Calculated properties

Mn4Co5Ga [P4/mmm] / r2SCAN / volume of the unit cell: 115.9 Å³ / number of atoms in the cell: 10
FeCoB [Ima2] / TM / unit cell volume (12 atoms): 104.0 Å³ / volume per atom: 8.668 Å³
CuHg2GaS4 [I-4] / HISS / volume of the conventional unit cell: 348.4 Å³ / number of atoms in the cell: 16
Ga$_{3}$P$_{2}$As [P-4m2] / PET-OMAD-S (machine-learned potential) / volume of the conventional unit cell: 251.2 Å³ / number of formula units Z: 2
ScAgNiGa [P63mc] / PBEsol / volume of the unit cell (8 atoms): 127.7 Å³
LaTi$_{2}$CoIr [Cmcm] / BEEF-vdW / unit cell volume: 383.7 Å³ / number of atoms in the cell: 20
Ba$_{3}$FeNb$_{2}$O$_{9}$ [P-3m1] / MACE-MPA-0 (machine-learned potential) / unit cell volume (Z = 1): 217.7 Å³
LaPbAlSnO6 [F-43m] / r2SCAN / cell volume V (Z = 4): 485.7 Å³
PbHfO$_{3}$ [I4/m] / SevenNet-0 (machine-learned potential) / unit cell volume: 708.7 Å³ / number of atoms in the cell: 40
Sc$_{6}$Ta$_{3}$C$_{6}$S$_{2}$Br [P-3m1] / r2SCAN / volume of the conventional unit cell (Z = 1): 248.9 Å³ / volume per atom: 13.83 Å³
Sc$_{3}$SnC$_{2}$ [P6$_{3}$/mmc] / SevenNet-l3i5 (machine-learned potential) / volume of the conventional unit cell (12 atoms): 200.0 Å³
CuSiF$_{6}$ [P-1] / r2SCAN / volume of the conventional unit cell: 87.28 Å³ / number of atoms in the cell: 8